Simulation summary

Formula & Space group & Method & Result \\
\hline
CaLaMnRuO6 & Pc & r²SCAN+U & Ru–O nearest-neighbor distance 1.96 angstrom; Mn–O nearest-neighbor distance 2.09 angstrom; Ca–O nearest-neighbor distance 2.34 angstrom; La–O nearest-neighbor distance 2.38 angstrom \\
Ni2MnSbO6 & P1 & r²SCAN+U & Mn–O nearest-neighbor distance 1.91 angstrom; Sb–O nearest-neighbor distance 1.93 angstrom; Ni–O nearest-neighbor distance 2.00 angstrom \\
Tl2TcBr2Cl4 & I4/mmm & r²SCAN+rVV10 & Tc–Cl nearest-neighbor distance 2.35 angstrom; Tc–Br nearest-neighbor distance 2.51 angstrom; Tl–Br nearest-neighbor distance 3.48 angstrom \\
Sr2MoO5 & C2/m & r2SCAN & Mo–O nearest-neighbor distance 1.76 angstrom; Sr–O nearest-neighbor distance 2.31 angstrom \\